{"compound": "Hg4BeSe5", "space_group": "I-4", "system": "interstitial H, in the growth that favours it most", "method": "r2SCAN+rVV10 with HSE06 band edges", "formation energy at the VBM for charge state +1 [eV]": 0.66, "formation energy at the VBM for charge state 0 [eV]": 1.27}